Calculated properties

F6InKNi (space group #163) | hybrid DFT (HSE06) | theoretical band gap 5.69 eV
NaBaAlS3 (space group Pnma) | DFT (r2SCAN) | electron mass (along b) 0.46 m_e | electron mass (along c) 0.68 m_e | electron mass (along a) 1.1 m_e
F8Li2Rb3V (space group #164) | r2SCAN+U | mean Bader charge (Rb) 0.91 e | mean Bader charge (Li) 0.91 e | mean Bader charge (V) 2.12 e | mean Bader charge (F) -0.83 e
Mg2Si5N8 (space group Cc) | DFT (r2SCAN) (remark: signs depend on the cell's orientation) | ions' part of the Pockels coefficient (r53) -0.04 pm/V | ions' part of the Pockels coefficient (r33) 0.02 pm/V | ions' part of the Pockels coefficient (r11) 0.15 pm/V | ions' part of the Pockels coefficient (r21) 0.13 pm/V | ions' part of the Pockels coefficient (r13) -0.06 pm/V | ions' part of the Pockels coefficient (r51) -0.05 pm/V
BeZnSi2As4 (space group I-4), Zn on Be's site, in the growth that favours it most | r2SCAN with HSE06 band edges | formation energy with Fermi level at valence band top (charge 0) 0.03 eV
alpha-AgI3O8 | r2SCAN + spin-orbit coupling | valence spin splitting 85 meV | valence spin splitting coefficient α 0.40 eV Å | conduction spin splitting 21 meV | conduction spin splitting coefficient α 0.22 eV Å
Mn2CrV3(PO4)6 (space group P1) | r2SCAN+U shifted to the HSE06 gap | theoretical onset above band gap 0.01 eV | direct absorption at 589 nm 1.2 per μm | efficiency of an ideal solar cell 0.5 μm thick by direct absorption 17.4 %
CuNi3Te4(10-1) surface (space group #12), non-spin-polarized | r2SCAN+rVV10 | surface energy 0.38 J/m²
Cl6Na3Pr (space group #146) | r2SCAN+rVV10 | hole mass (in the ab plane) 11 m_e | hole mass (along c) 7.2 m_e
Al2EuS2Se2 (space group #66) | r2SCAN+rVV10 | field gradient Vzz (Eu) 6.57 ×10²¹ V/m² | field gradient's asymmetry (Eu) 0.28 | quadrupole coupling size (Eu) 143 MHz | highest NQR line (Eu) 42.4 MHz | field gradient Vzz (Al) -1.18 ×10²¹ V/m² | field gradient's asymmetry (Al) 0.27
Cl4CsNiRb (space group #11) | r2SCAN+U+rVV10 | electrons per atom (filled shells, Cs 5p) 6.0 | band centre from the valence band top (filled shells, Cs 5p) -6.23 eV | electrons per atom (filled shells, Rb 4p) 6.0 | band centre from the valence band top (filled shells, Rb 4p) -8.78 eV | electrons per atom (filled shells, Ni 3d) 8.2 | band centre from the valence band top (filled shells, Ni 3d) -3.18 eV
La3Pt2Si4 (space group #12) | DFT (PBEsol) | density of states within about 0.2 eV of the Fermi level 0.580 states/eV per atom | shear modulus (Hill average) 49.94 GPa | Young's modulus (Hill average) 129.1 GPa | Poisson's ratio (Hill average) 0.293 | longitudinal speed of sound in a polycrystal 4.654 km/s | transverse speed of sound in a polycrystal 2.518 km/s
CaSb3F15 (space group P212121) | DFT (r2SCAN) | theoretical least direct gap with spin-orbit coupling 4.96 eV
At2KLiSe6 (space group #146) | PBE0 | theoretical band gap 2.48 eV
GdO6RuSr2 (space group #87) | DFT (r2SCAN) | field gradient Vzz (Sr) -7.19 ×10²¹ V/m² | field gradient's asymmetry (Sr) 0.00 | quadrupole coupling size (Sr) 53.1 MHz | highest NQR line (Sr) 8.84 MHz | field gradient Vzz (Gd) -0.42 ×10²¹ V/m² | field gradient's asymmetry (Gd) 0.00
AgGaSe4Zn2(110) surface (space group #121) | r2SCAN+rVV10 | surface energy 0.51 J/m²